Computed values

We ran DFT-r2SCAN on Pd₅Cu₄Ga (P4/mmm) and found that its nearest-neighbour Pd–Cu distance is 2.56 Å and its nearest-neighbour Pd–Ga distance is 2.59 Å.
We ran DFT-r2SCAN on Mn₄FeGa (C2/m) and found that its shortest Mn–Mn distance is 2.54 Å, its nearest-neighbour Mn–Fe distance is 2.55 Å and its nearest-neighbour Mn–Ga distance is 2.61 Å.